formula, space group, theory, result
Cu6TeSe6, R-3m, r²SCAN, unit cell volume (hexagonal axes) 820.3 Å³; number of atoms in the cell 39
Al2NP, Pmc21, PET-OMat-S (machine-learned potential), unit cell volume 120.0 Å³; number of atoms in the cell 8
GaAl2As3 (gallium aluminum arsenide), Imm2, r²SCAN, unit cell volume (Z = 2) 274.0 Å³
InGa7Se6S2, P3m1, r²SCAN+D3(BJ)-ATM, unit cell volume 392.6 Å³; number of atoms in the cell 16
B2 RuAl, Pm-3m, WC, unit cell volume (2 atoms) 26.64 Å³; volume per atom 13.32 Å³
NbN, Pm-3m, SevenNet-0 (machine-learned potential), unit cell volume (Z = 3) 77.58 Å³; volume per atom 12.93 Å³
Nb2CN, P63/mmc, PBEsol, unit cell volume 173.4 Å³; number of formula units Z 4
NaAuSe (sodium gold selenide), Cmcm, r²SCAN+rVV10, unit cell volume (12 atoms) 287.0 Å³
GeTe2, P-3m1, optB88-vdW, unit cell volume (3 atoms) 86.01 Å³
CsGdHgSe3 (cesium gadolinium mercury selenide), Cmcm, r²SCAN+D4, unit cell volume 762.0 Å³; number of atoms in the cell 24
Hf2Pt2S2Te5Se, Cm, BEEF-vdW, unit cell volume 646.7 Å³; number of atoms in the cell 24
Ti-Ru-Al compound TiRu4Al3, I4/mmm, HSE06, unit cell volume 214.5 Å³; number of formula units Z 2
F, Fmmm, rev-vdW-DF2, unit cell volume (8 atoms) 114.4 Å³; volume per atom 14.30 Å³
RbLi2OCl, P4/mmm, PBEsol+D3(BJ), unit cell volume 92.69 Å³; number of formula units Z 1
Ba4SnS4F4, I-42m, r²SCAN, unit cell volume 655.5 Å³; number of atoms in the cell 26
Cu9O2(SeO3)4Cl6, P1, r²SCAN+U, unit cell volume 532.0 Å³; number of formula units Z 1
BaSr2SnN (barium strontium tin nitride), P4/mmm, r²SCAN, unit cell volume (5 atoms) 151.2 Å³
anti-K2NiF4-type Ca4Bi2O, -, mBEEF, unit cell volume 380.3 Å³; number of formula units Z 2; volume per atom 27.16 Å³
Ga3AlP2As2, Cm, PBE, unit cell volume (16 atoms) 355.6 Å³; volume per atom 22.23 Å³
CaZn2O3 (calcium zinc oxide), Immm, SevenNet-0 (machine-learned potential), unit cell volume (12 atoms) 142.4 Å³; volume per atom 11.87 Å³
LuInO3, R-3c, PBE, "unit cell volume (hexagonal axes, Z = 6) 429.0 Å³; volume per atom 14.30 Å³"
Ti3MoN4 (titanium molybdenum nitride), Pm-3m, r²SCAN, unit cell volume 77.04 Å³; number of formula units Z 1
Co8Si3Ge, Pm, PBE, unit cell volume 130.6 Å³; number of formula units Z 1
Be, P63/mmc, PBE, unit cell volume 15.84 Å³; number of atoms in the cell 2